Within DFT (r2SCAN), TiHf2S4 (space group #12) is found to have an electrons per atom (filled shells, Hf 5d) of 3.0, an electrons per atom (filled shells, Ti 3d) of 2.9, a band centre from the Fermi level (filled shells, Ti 3d) of -2.13 eV, an electrons per atom (filled shells, S 3p) of 4.6 and a band centre from the Fermi level (filled shells, S 3p) of -4.80 eV.
Within DFT (r2SCAN), Er2CoGa8 (space group P4/mmm) is found to have an electrons per atom (filled shells, Ga 4p) of 2.0 and a band centre from the Fermi level (filled shells, Ga 4p) of -3.68 eV.
Ni3La4Sb8 (space group #115) was studied in r²SCAN+rVV10, where its electrons per atom (filled shells, Sb 5s) equals 1.6, its band centre from the Fermi level (filled shells, Sb 5s) equals -9.29 eV, its electrons per atom (filled shells, Sb 5p) equals 3.5 and its band centre from the Fermi level (filled shells, Sb 5p) equals -2.70 eV.
Within DFT (r2SCAN), ZnAu2Sb (space group #166) is found to have an electrons per atom (filled shells, Au 5d) of 9.7, a band centre from the Fermi level (filled shells, Au 5d) of -4.81 eV, an electrons per atom (filled shells, Zn 3d) of 10, a band centre from the Fermi level (filled shells, Zn 3d) of -7.64 eV, an electrons per atom (filled shells, Sb 5s) of 1.9 and a band centre from the Fermi level (filled shells, Sb 5s) of -9.31 eV.
Within DFT (r2SCAN), BiLiAs2O7 (space group #5) is found to have an electrons per atom (filled shells, Bi 6s) of 1.8, a band centre from the valence band top (filled shells, Bi 6s) of -7.95 eV, an electrons per atom (filled shells, Bi 6p) of 1.2, a band centre from the valence band top (filled shells, Bi 6p) of -4.28 eV, an electrons per atom (filled shells, As 4s) of 0.5 and a band centre from the valence band top (filled shells, As 4s) of -9.04 eV.
Within DFT (r2SCAN), CrP2F (space group #63) is found to have an electrons per atom (filled shells, Cr 3d) of 4.6, a band centre from the Fermi level (filled shells, Cr 3d) of -2.46 eV, an electrons per atom (filled shells, P 3p) of 3.2, a band centre from the Fermi level (filled shells, P 3p) of -4.84 eV, an electrons per atom (filled shells, F 2p) of 5.7 and a band centre from the Fermi level (filled shells, F 2p) of -7.62 eV.
Within DFT (r2SCAN), CoNi2IrAl4 (space group R-3m) is found to have an electrons per atom (filled shells, Al 3p) of 2.3 and a band centre from the Fermi level (filled shells, Al 3p) of -4.89 eV.
YAgCs2I6 (space group #225) was studied in r²SCAN+rVV10, where its electrons per atom (filled shells, Cs 5p) equals 6.0, its band centre from the valence band top (filled shells, Cs 5p) equals -7.64 eV, its electrons per atom (filled shells, Ag 4d) equals 9.9, its band centre from the valence band top (filled shells, Ag 4d) equals -2.65 eV, its electrons per atom (filled shells, Y 4d) equals 1.8 and its electrons per atom (filled shells, I 5p) equals 5.5.